First-principles data

Bi<sub>2</sub>Ca<sub>2</sub>Sr (P-3m1) by r²SCAN+rVV10 → one-dimensional rms displacement of Sr atoms at 0 K 0.049 Å, one-dimensional rms displacement of Ca atoms at 0 K 0.056 Å, one-dimensional rms displacement of Bi atoms at 0 K 0.038 Å
Fe<sub>2</sub>CaO<sub>4</sub> (Cmcm) by r²SCAN+U → one-dimensional rms displacement of Ca atoms at 0 K 0.045 Å, one-dimensional rms displacement of Fe atoms at 0 K 0.040 Å, one-dimensional rms displacement of O atoms at 0 K 0.054 Å
Mn<sub>2</sub>MgO<sub>4</sub> (Imma) by r²SCAN+U → one-dimensional rms displacement of Mg atoms at 0 K 0.048 Å, one-dimensional rms displacement of Mn atoms at 0 K 0.038 Å, one-dimensional rms displacement of O atoms at 0 K 0.052 Å
Al<sub>3</sub>Co (Pnma) by DFT-r2SCAN → one-dimensional rms displacement of Co atoms at 0 K 0.039 Å, one-dimensional rms displacement of Al atoms at 0 K 0.052 Å
Mn<sub>2</sub>ZnMgO<sub>6</sub> (R3) by r²SCAN+U → one-dimensional rms displacement of Mg atoms at 0 K 0.049 Å, one-dimensional rms displacement of Zn atoms at 0 K 0.041 Å, one-dimensional rms displacement of Mn atoms at 0 K 0.034 Å, one-dimensional rms displacement of O atoms at 0 K 0.051 Å
ScGdS<sub>3</sub> (Pnma) by DFT-r2SCAN → one-dimensional rms displacement of Gd atoms at 0 K 0.038 Å, one-dimensional rms displacement of Sc atoms at 0 K 0.046 Å, one-dimensional rms displacement of S atoms at 0 K 0.052 Å
NbLiO<sub>2</sub> (R3m) by DFT-r2SCAN → one-dimensional rms displacement of Li atoms at 0 K 0.090 Å, one-dimensional rms displacement of Nb atoms at 0 K 0.028 Å, one-dimensional rms displacement of O atoms at 0 K 0.050 Å
Ga<sub>2</sub>CaTe<sub>4</sub> (Cccm) by r²SCAN+rVV10 → one-dimensional rms displacement of Ca atoms at 0 K 0.063 Å, one-dimensional rms displacement of Ga atoms at 0 K 0.046 Å, one-dimensional rms displacement of Te atoms at 0 K 0.041 Å
Rb<sub>2</sub>MoO<sub>6</sub>Se (Pnma) by DFT-r2SCAN → one-dimensional rms displacement of Rb atoms at 0 K 0.053 Å, one-dimensional rms displacement of Mo atoms at 0 K 0.037 Å, one-dimensional rms displacement of Se atoms at 0 K 0.047 Å, one-dimensional rms displacement of O atoms at 0 K 0.068 Å
beta-ReCl<sub>4</sub> by r²SCAN+rVV10 → one-dimensional rms displacement of Re atoms at 0 K 0.034 Å, one-dimensional rms displacement of Cl atoms at 0 K 0.059 Å
BiFeSbO6 (P-3) by r²SCAN+U → one-dimensional rms displacement of Bi atoms at 0 K 0.029 Å, one-dimensional rms displacement of Fe atoms at 0 K 0.039 Å, one-dimensional rms displacement of Sb atoms at 0 K 0.029 Å, one-dimensional rms displacement of O atoms at 0 K 0.055 Å
Rb<sub>3</sub>NbO<sub>8</sub> (I-42m) by DFT-r2SCAN → one-dimensional rms displacement of Rb atoms at 0 K 0.055 Å, one-dimensional rms displacement of Nb atoms at 0 K 0.038 Å, one-dimensional rms displacement of O atoms at 0 K 0.069 Å
CdO (P6<sub>3</sub>/mmc) by DFT-r2SCAN → one-dimensional rms displacement of Cd atoms at 0 K 0.039 Å, one-dimensional rms displacement of O atoms at 0 K 0.059 Å
Ga<sub>2</sub>Mg<sub>2</sub>Te<sub>5</sub> (P-3m1) by r²SCAN+rVV10 → one-dimensional rms displacement of Mg atoms at 0 K 0.066 Å, one-dimensional rms displacement of Ga atoms at 0 K 0.047 Å, one-dimensional rms displacement of Te atoms at 0 K 0.043 Å
Pt<sub>3</sub>CdO<sub>6</sub> (Cmmm) by DFT-r2SCAN → one-dimensional rms displacement of Cd atoms at 0 K 0.036 Å, one-dimensional rms displacement of Pt atoms at 0 K 0.024 Å, one-dimensional rms displacement of O atoms at 0 K 0.049 Å
ZnSrCl<sub>4</sub> (I4<sub>1</sub>/a) by r²SCAN+rVV10 → one-dimensional rms displacement of Sr atoms at 0 K 0.047 Å, one-dimensional rms displacement of Zn atoms at 0 K 0.050 Å, one-dimensional rms displacement of Cl atoms at 0 K 0.062 Å